Computed values

Crystal; Space group; Case; Method; Remark; top zone-centre optical mode [cm-1]
orthorhombic HfGaAl; Pmma; -; PET-MAD-S 1.6 (machine-learned potential); without LO-TO splitting; 408
tetragonal CuIn2; P4/mmm; -; PET-OMat-S (machine-learned potential); without LO-TO splitting; 170
orthorhombic LiMn4O8; P212121; -; r²SCAN+U; without LO-TO splitting; 667
rhombohedral LaZnPO; R-3m; -3% uniaxial deformation along [11-20]; DFT (r2SCAN); without LO-TO splitting; 411
rhombohedral AgPbSeI; R3m; -; DFT-PBEsol; without LO-TO splitting; 133
orthorhombic MoIrGe; Imma; -; DFT-PBEsol; without LO-TO splitting; 260
CuPt-ordered In0.5Ga0.5As; -; -; r²SCAN+rVV10; without LO-TO splitting; 252
monoclinic Sr2Ti6O11N2; Cm; -; DFT (r2SCAN); without LO-TO splitting; 1001
NbWCr2; Fm-3m; -; MACE-MPA-0 (machine-learned potential); without LO-TO splitting; 291
orthorhombic U2SiO8·2H2O; Fddd; -; DFT (r2SCAN); without LO-TO splitting; 3654